First-principles data

r²SCAN run on PdNi8Sc3 [R3m] finished: states at the Fermi level = 0.84 per eV per atom
r²SCAN run on Ga6NiLa2 [Fm-3m] finished: states at the Fermi level = 0.34 per eV per atom
r²SCAN run on ZnCu4Ge [Cmcm] finished: states at the Fermi level = 0.35 per eV per atom
r2SCAN+rVV10 run on FeNiTe2 [P-4m2] finished: states at the Fermi level = 0.82 per eV per atom
r²SCAN run on Sr3YPd8 [R3m] finished: states at the Fermi level = 0.56 per eV per atom
r²SCAN run on InNi3 [I4/mmm] finished: states at the Fermi level = 0.87 per eV per atom
r²SCAN run on AlCo4S8 [F-43m] finished: states at the Fermi level = 0.71 per eV per atom
r²SCAN run on Sc3MgAu2 [Pmc21] finished: states at the Fermi level = 0.63 per eV per atom
r²SCAN run on Al3Sc5 [I4/mmm] finished: states at the Fermi level = 0.51 per eV per atom
r2SCAN+rVV10 run on Ba3InBi [C2/m] finished: states at the Fermi level = 0.84 per eV per atom
r²SCAN run on Ag2As3Se6 [C2/m] finished: states at the Fermi level = 0.36 per eV per atom
r²SCAN run on Al2Ag3Sr [Pnma] finished: states at the Fermi level = 0.43 per eV per atom
r²SCAN run on Ga4Pt2Zr3 [C2/m] finished: states at the Fermi level = 0.36 per eV per atom
r²SCAN run on Fe2P-type Pt2Ge finished: states at the Fermi level = 0.19 per eV per atom
r²SCAN run on Cr3Rh2Ir3 [Immm] finished: states at the Fermi level = 0.71 per eV per atom
r²SCAN run on fcc yttrium [Fm-3m] finished: states at the Fermi level = 1.64 per eV per atom
r2SCAN+rVV10 run on La4P2Cl3 [P-3m1] finished: states at the Fermi level = 0.43 per eV per atom
r2SCAN+U run on Rb3Ag2CrF9 [P-3m1] finished: states at the Fermi level = 0.19 per eV per atom
r²SCAN run on Fe2V3 [P4/mmm] finished: states at the Fermi level = 0.79 per eV per atom
r²SCAN run on CoMg2Si2 [C2/m] finished: states at the Fermi level = 0.31 per eV per atom
r²SCAN run on NiNa2H5 [P4/mmm] finished: states at the Fermi level = 0.076 per eV per atom
r2SCAN+rVV10 run on Cs3AgPo [P63/m] finished: states at the Fermi level = 0.28 per eV per atom
r²SCAN run on Pd2EuP2 [I4/mmm] finished: states at the Fermi level = 0.50 per eV per atom
r²SCAN run on NiHf4P [P4/mcc] finished: states at the Fermi level = 0.74 per eV per atom